First-principles data

Within r²SCAN, Sc3PdCu2Al3 in P-62m (remark: metallic, and in good metals electrons carry most of the heat) is found to have a bulk over shear modulus of 2.36, a longitudinal sound speed of 5.89 km/s, a transverse sound speed of 3.06 km/s, a mean sound speed of 3.43 km/s, a Debye temperature of 397 K and a minimum lattice thermal conductivity of 1.0 W/(m K).
Within EAM (force field), AlW7 in P4/mmm is found to have a shear modulus (Hill average) of 125.1 GPa, a Young's modulus (Hill average) of 320.8 GPa, an elastic constant C11 of 419.3 GPa, an elastic constant C12 of 155.0 GPa, an elastic constant C13 of 166.3 GPa and an elastic constant C33 of 397.4 GPa.
KTl3Mo2O8 in P-3m1 was studied in HSE06, where its theoretical least direct gap equals 4.59 eV, its theoretical band gap with spin-orbit coupling equals 4.13 eV and its theoretical least direct gap with spin-orbit coupling equals 4.38 eV.
Within HSE06+SOC, electrons in Ca2Hf3O8 in C2/m is found to have a Seebeck coefficient at 900 K (doping 1e+18 per cm³) of -675 μV/K, a Seebeck coefficient at 900 K (doping 1e+19 per cm³) of -477 μV/K, a Seebeck coefficient at 900 K (doping 1e+20 per cm³) of -285 μV/K and a Seebeck coefficient at 900 K (doping 1e+21 per cm³) of -133 μV/K.
Tl2Rh2USe6 in C2/m was studied in r2SCAN+rVV10, where its nearest neighbours (Rh–Se) equals 2.52 Å, its nearest neighbours (U–Se) equals 2.79 Å and its nearest neighbours (Tl–Se) equals 3.23 Å.
Within r2SCAN+U, Rb2MnU3O12 in R-3m is found to have a mean Bader charge (Rb) of 0.92 e, a mean Bader charge (Mn) of 2.08 e, a mean Bader charge (U) of 3.05 e and a mean Bader charge (O) of -1.09 e.
Within r²SCAN, Co2Ni5 in C2/c is found to have an elastic constant (C44) of 79.3 GPa, an elastic constant (C55) of 134 GPa, an elastic constant (C66) of 81.5 GPa, an elastic constant (C15) of 9.1 GPa, an elastic constant (C25) of -11.4 GPa and an elastic constant (C35) of -1.7 GPa.
Within r²SCAN, La3YGe2C in Immm is found to have a states at the Fermi level of 0.16 per eV per atom.